Calculated properties

[r²SCAN] Ni3Ge4 (C2/m): unscreened plasma energy ħω_pl = 4.6 eV, v_F,rms = 0.52 ×10⁶ m/s, D(E_F) including both spins = 0.43 per eV per atom, λ_ep = 0.41, electron–phonon transport coupling constant λ_tr = 0.44, phonon energy at which the cumulative transport electron-phonon coupling reaches half its total = 16 meV
[r²SCAN] Ga2 Pd2 Sm1 (I4/mmm, tetragonal): unscreened plasma energy ħω_pl = 5.5 eV, v_F,rms = 0.58 ×10⁶ m/s, Allen–Dynes logarithmically averaged phonon energy = 9.6 meV, Allen–Dynes root-mean-square phonon frequency ω_2 = 13 meV, λ⟨ω²⟩ = 99 meV², median phonon energy weighted by α²F(ω)/ω = 10 meV
[PBEsol+SOC] Sc4Sn2CN (P-3m1): unscreened plasma energy ħω_pl = 4.2 eV, v_F,rms = 0.51 ×10⁶ m/s, D(E_F) including both spins = 0.45 per eV per atom, λ_ep = 0.26, electron–phonon transport coupling constant λ_tr = 0.36, phonon energy at which the cumulative transport electron-phonon coupling reaches half its total = 13 meV
[r²SCAN] Ni1 P1 Rh1 (P4/nmm, tetragonal): plasma frequency along the a axis = 3.3 eV, plasma energy along the c axis = 3.1 eV
[r²SCAN] In1 N1 Sc2 (P6_3/mmc, hexagonal): unscreened plasma energy ħω_pl = 4.3 eV, v_F,rms = 0.47 ×10⁶ m/s, D(E_F) including both spins = 0.55 per eV per atom, λ_ep = 0.34, electron–phonon transport coupling constant λ_tr = 0.40, phonon energy at which the cumulative transport electron-phonon coupling reaches half its total = 24 meV
[r²SCAN] Ni6 Si4 Y1 (P-6m2, hexagonal): unscreened plasma energy ħω_pl = 3.5 eV, v_F,rms = 0.34 ×10⁶ m/s, D(E_F) including both spins = 0.52 per eV per atom, λ_ep = 0.29, electron–phonon transport coupling constant λ_tr = 0.30, phonon energy at which the cumulative transport electron-phonon coupling reaches half its total = 22 meV
[PBEsol+SOC] Au1 Ge4 Ni2 (R-3m, rhombohedral): unscreened plasma energy ħω_pl = 5.7 eV, v_F,rms = 0.75 ×10⁶ m/s, D(E_F) including both spins = 0.35 per eV per atom, λ_ep = 0.39, electron–phonon transport coupling constant λ_tr = 0.40, phonon energy at which the cumulative transport electron-phonon coupling reaches half its total = 13 meV
[PBEsol+SOC] Sc1 Sn2 (I4_1/amd, tetragonal): unscreened plasma energy ħω_pl = 4.1 eV, v_F,rms = 0.55 ×10⁶ m/s, D(E_F) including both spins = 0.49 per eV per atom, λ_ep = 0.40, electron–phonon transport coupling constant λ_tr = 0.41, phonon energy at which the cumulative transport electron-phonon coupling reaches half its total = 14 meV